| formula | symmetry | functional | distance between the nearest zirconium and cobalt atoms [angstrom] | distance between the nearest nickel and antimony atoms [angstrom] |
|---|---|---|---|---|
| Zr2CoNiSb2 | I-42d, #122 | r²SCAN | 2.62 | 2.64 |